Calculated properties

| formula | symmetry | system | method | result |
|---|---|---|---|---|
| Ni20Sn3B6 | Fm-3m | Sn 3d XPS peak, reference: white tin, in space group 141 | DFT-r2SCAN | BE relative to E_F 485.17 eV; core-level shift 0.27 eV; initial-state BE shift -0.01 eV; final-state contribution to the core-level shift 0.28 eV |
| IrIn2 | Fddd | In 3d XPS peak, reference: indium, in space group 139 | DFT-r2SCAN | BE relative to E_F 443.68 eV; core-level shift -0.22 eV; initial-state BE shift -0.31 eV; final-state contribution to the core-level shift 0.09 eV |
| Ag7NiF12 | R-3 | Ni 2p core level, reference: NiAl, in space group 221 | DFT-r2SCAN | BE relative to E_F 853.27 eV; core-level shift 0.47 eV; initial-state BE shift -0.58 eV; final-state contribution to the core-level shift 1.04 eV |
| Pt2Al | Pnma | Pt 4f XPS peak, reference: platinum, in space group 225 | DFT-r2SCAN | BE relative to E_F 71.68 eV; core-level shift 0.61 eV; initial-state BE shift 0.03 eV; final-state contribution to the core-level shift 0.58 eV |
| MnB4 | Immm | B 1s core level, reference: ZrB2, in space group 191 | DFT-r2SCAN | BE relative to E_F 188.12 eV; core-level shift 0.22 eV; initial-state BE shift 0.21 eV; final-state contribution to the core-level shift 0.01 eV |
| ordered TiGe0.75Si0.25 | P21/m | Ti 2p XPS peak, reference: titanium, in space group 194 | DFT-r2SCAN | BE relative to E_F 454.09 eV; core-level shift 0.29 eV; initial-state BE shift 0.28 eV; final-state contribution to the core-level shift 0.02 eV |
| hexagonal Sb2Te | P-3m1 | Sb 3d XPS peak, reference: antimony, in space group 166 | DFT-r2SCAN | BE relative to E_F 528.43 eV; core-level shift 0.23 eV; initial-state BE shift 0.10 eV; final-state contribution to the core-level shift 0.13 eV |
| PrAuSb2 | P4/nmm | Au 4f XPS peak, reference: gold, in space group 225 | DFT-r2SCAN | BE relative to E_F 84.45 eV; core-level shift 0.45 eV; initial-state BE shift 0.26 eV; final-state contribution to the core-level shift 0.19 eV |
| alpha-aluminum | - | Al 2p3/2 XPS peak | DFT-HSE06 | BE relative to E_F 72.85 eV |
| ScTa2Al4 | I4/mmm | Ta 4f7/2 XPS peak | DFT-HSE06 | BE relative to E_F 21.84 eV |
| Co7NiSi16 | Fm-3m | Si 2p core level, reference: silicon, in space group 227 | DFT-r2SCAN | BE relative to E_F 99.24 eV; core-level shift 0.45 eV; initial-state BE shift 0.69 eV; final-state contribution to the core-level shift -0.24 eV |
| CaLaPd | I4mm | Pd 3d5/2 XPS peak | DFT-HSE06 | BE relative to E_F 334.30 eV |
| K2SrIn7 | Cmcm | In 3d XPS peak, reference: indium, in space group 139 | DFT-r2SCAN | BE relative to E_F 443.75 eV; core-level shift -0.15 eV; initial-state BE shift -0.10 eV; final-state contribution to the core-level shift -0.05 eV |
| beta-Mn3Al9Si | - | Mn 2p3/2 XPS peak | DFT-HSE06 | BE relative to E_F 637.34 eV |
| Pd12Au3Sb | P4/mmm | Pd 3d XPS peak, reference: palladium, in space group 225 | DFT-r2SCAN | BE relative to E_F 335.19 eV; core-level shift 0.11 eV; initial-state BE shift -0.18 eV; final-state contribution to the core-level shift 0.28 eV |
| TiAu4 | I4/m | Ti 2p XPS peak, reference: titanium, in space group 194 | DFT-r2SCAN | BE relative to E_F 453.80 eV; core-level shift 0.00 eV; initial-state BE shift 1.24 eV; final-state contribution to the core-level shift -1.24 eV |